| Formula | Space group | Functional | Result |
|---|---|---|---|
| NbPtCu | P-6m2 | r2SCAN meta-GGA | Cu quadrupolar coupling constant C$_Q$ (absolute value) 28.0 MHz; frequency of the uppermost Cu NQR line 14.0 MHz |
| Tutton salt Rb$_2$Mg(SO$_4$)$_2$·6H$_2$O | - | r2SCAN meta-GGA | Mg quadrupolar coupling constant C$_Q$ (absolute value) 4.68 MHz; frequency of the uppermost Mg NQR line 1.34 MHz; principal component of the electric field gradient at the sulfur site -0.68 ×10²¹ V/m²; EFG asymmetry (S) 0.66; S quadrupolar coupling constant C$_Q$ (absolute value) 1.14 MHz; frequency of the uppermost S NQR line 0.611 MHz |
| Mg$_4$RuGa$_5$ | I4mm, #107 | r2SCAN meta-GGA | Ru quadrupolar coupling constant C$_Q$ (absolute value) 40.9 MHz; frequency of the uppermost Ru NQR line 12.3 MHz |